First-principles data

We ran PBEsol on SrCu2GeP (I4mm) and found that its volume of the conventional unit cell is 169.2 Å³ and its number of atoms in the cell is 10.